Simulation summary

Calculations on a F atom occupying a C lattice site adjacent to a vanadium atom occupying a Si lattice site in 4H-SiC with HSE06 hybrid DFT yield a binding energy (positive if they attract) (F_C(+3) + V_Si(0) → F_C–V_Si(+3)) of 0.74 eV, a binding energy (positive if they attract) (F_C(+1) + V_Si(+1) → F_C–V_Si(+2)) of 1.58 eV, a binding energy (positive if they attract) (F_C(+1) + V_Si(-1) → F_C–V_Si(0)) of 1.52 eV and a binding energy (positive if they attract) (F_C(0) + V_Si(-1) → F_C–V_Si(-1)) of 1.85 eV. With r2SCAN meta-GGA, we obtain for N in an interstitial position adjacent to N in an interstitial position in monoclinic HfO2 (P21/c) (remark: N_i–N_i(+6) may not be converged; N_i can rearrange into a lower defect) a binding energy (positive if they attract) (N_i(+3) + N_i(+3) → N_i–N_i(+6)) of -1.19 eV. With HSE06 hybrid DFT, we obtain for Mg on Si's site next to P on Si's site in α-quartz SiO2 (P3221) (remark: the host may rearrange around Mg_Si–P_Si(+1); the host may rearrange around Mg_Si(0)) a binding energy (positive if they attract) (Mg_Si(0) + P_Si(+1) → Mg_Si–P_Si(+1)) of 1.06 eV. Calculations on a Ga atom occupying an Al lattice site adjacent to a missing Al atom in theta-Al2O3 with PBE0 yield a binding energy (positive if they attract) (Ga_Al(0) + v_Al(0) → Ga_Al–v_Al(0)) of -0.19 eV, a binding energy (positive if they attract) (Ga_Al(0) + v_Al(-1) → Ga_Al–v_Al(-1)) of -0.19 eV and a binding energy (positive if they attract) (Ga_Al(0) + v_Al(-2) → Ga_Al–v_Al(-2)) of 0.14 eV.